tetragonal Pt₂CuAl (I4/mmm, #139) by r2SCAN => volume of the conventional unit cell 109.9 Å³, number of formula units Z 2
monoclinic KGaSiS₄ (C2, #5) by SevenNet-l3i5 (machine-learned potential) => unit cell volume 1127 Å³, number of atoms in the cell 42, volume per atom 26.83 Å³
cubic ScNi₂ (Fd3̄m, #227) by r2SCAN => cell volume (24 atoms) 322.1 Å³
tetragonal K₂Ag₂TiTe₄ (P4₂/mcm, #132) by PBEsol => volume of the conventional unit cell 568.7 Å³, number of formula units Z 2, volume per atom 31.60 Å³
rhombohedral Cs₂BaW₂O₈ (R3̄m, #166) by PBEsol => cell volume V (hexagonal axes) 759.3 Å³, number of formula units Z 3
La3Ni2P2N3 (I4/mmm) by r2SCAN => volume of the conventional unit cell 309.4 Å³, number of atoms in the cell 20
orthorhombic Li₂Ga₂TeSe₃ (Fmm2, #42) by PBEsol => volume of the conventional unit cell 780.4 Å³, number of formula units Z 4
Ag5In3Sb4 (Pmm2) by PET-OMat-S (machine-learned potential) => cell volume 295.3 Å³, number of atoms in the cell 12
orthorhombic Ca₂₃PdSn₄O₃₂ (Cmmm, #65) by r2SCANh => unit-cell volume 1710 Å³, number of formula units Z 2
B2 RuAl (Pm-3m) by vdW-DF-cx => unit cell volume (Z = 1) 26.78 Å³
monoclinic Ta₂NbRu₆Pt₃ (C2/m, #12) by TM => cell volume 352.4 Å³, number of atoms in the cell 24
tetragonal PtPd₂Al (P4/mmm, #123) by r2SCAN+SOC => unit cell volume (4 atoms) 58.22 Å³, volume per atom 14.55 Å³
NdTe (Fm-3m) by MACE-MPA-0 (machine-learned potential) => unit cell volume (8 atoms) 257.0 Å³
YFe3RhAs12 (R-3) by r2SCAN => unit cell volume (hexagonal axes, 51 atoms) 866.5 Å³
WCo (Pmma) by r2SCAN+rVV10 => unit-cell volume 50.84 Å³, number of formula units Z 2
tetragonal CsNaCdTe₂ (I4̄m2, #119) by SCAN+rVV10 => unit cell volume (10 atoms) 356.2 Å³
rhombohedral Ni3Se2 (R32) by r2SCAN+rVV10 => unit cell volume (hexagonal axes, 15 atoms) 220.4 Å³
orthorhombic barium zincate (Cmcm, #63) by r2SCAN => unit cell volume (16 atoms) 247.8 Å³, volume per atom 15.49 Å³
orthorhombic Zr₃P (Pnma, #62) by r2SCAN => conventional cell volume (Z = 4) 318.9 Å³
tetragonal Ta₄NiGe (I422, #97) by r2SCAN => unit cell volume (12 atoms) 193.2 Å³
B2 IrAl by BLYP => unit cell volume 28.67 Å³, number of atoms in the cell 2
tetragonal SrAg₆In₂ (P4/mmm, #123) by r2SCAN => cell volume V (9 atoms) 198.0 Å³, volume per atom 22.00 Å³
tetragonal CuPd₅Cd₂ (I4/mmm, #139) by r2SCAN => conventional cell volume 250.3 Å³, number of formula units Z 2, volume per atom 15.64 Å³
L21 SmAg₂In by r2SCAN => cell volume (16 atoms) 346.4 Å³
rhombohedral ReOs₃Ir₃ (R3m, #160) by r2SCAN => unit cell volume (hexagonal axes, Z = 3) 298.2 Å³
tetragonal Ag₂CdNI (P4/mmm, #123) by PBEsol => unit cell volume 95.18 Å³, number of atoms in the cell 5
rhombohedral Ti₄Ir₂Co (R3̄m, #166) by PET-OMat-S (machine-learned potential) => cell volume (hexagonal axes) 335.3 Å³, number of atoms in the cell 21
monoclinic Nb₂Se₃ (P2₁/m, #11) by GFN1-xTB (tight binding) => cell volume V 181.3 Å³, number of formula units Z 2
hexagonal LiClF₂ (P6₃/mmc, #194) by r2SCAN => volume of the conventional unit cell 105.5 Å³, number of formula units Z 2
CaZnOSe (P63mc) by r2SCAN => cell volume 149.6 Å³, number of atoms in the cell 8
orthorhombic Fe₂NiPd (Cmmm, #65) by MS0 => unit cell volume 98.74 Å³, number of atoms in the cell 8
monoclinic KOs(PO₄)₂ (C2/m, #12) by HSE06 => unit cell volume (Z = 2) 348.5 Å³